Within r2SCAN+rVV10, SnSeS [P2$_1$/c, #14] is found to have a κ$_{lat}$ along the a axis at room temperature from the phonon Boltzmann equation in r2SCAN of 0.79 W/mK, a lattice contribution to the thermal conductivity along b at room temperature (Boltzmann transport, r2SCAN meta-GGA) of 1.12 W/mK, a lattice thermal conductivity κ$_L$ in the c direction at room temperature from the phonon BTE with the r2SCAN functional of 1.80 W/mK, a Λ$_{50}$ at room temperature (phonon BTE, r2SCAN) of 18.1 nm, an average lattice thermal conductivity κ$_L$ at room temperature without isotope scattering (Boltzmann transport equation, r2SCAN) of 1.25 W/mK and a four-phonon contribution to the total scattering rate of heat-carrying phonons at room temperature (BTE, r2SCAN) of 15.4 %.
PbGeO$_4$ [Pnc2, #30] (on the lattice of SnGeO4) was studied in HSE06, where its calculated energy gap equals 2.33 eV.
MnNiP [Pnma, #62] was studied in r2SCAN, where its G equals 76.0 GPa, its Young's modulus of elasticity equals 192 GPa, its Poisson's ratio ν equals 0.27, its calculated density equals 6.72 g/cm³, its bulk modulus −V(∂P/∂V) equals 136 GPa and its universal anisotropy index (5G_V/G$_R$ + K$_V$/K$_R$ − 6) equals 0.11.
Sc3NiSi2 [Pnma] was studied in r2SCAN, where its imaginary dielectric function ε$_2$ (interband only) at 0.5 eV equals 49, its imaginary dielectric function ε$_2$ (interband only) at 0.75 eV equals 36, its imaginary dielectric function ε$_2$ (interband only) at 1 eV equals 35, its imaginary dielectric function ε$_2$ (interband only) at 1.25 eV equals 28, its imaginary dielectric function ε$_2$ (interband only) at 1.5 eV equals 22 and its imaginary dielectric function ε$_2$ (interband only) at 2 eV equals 15.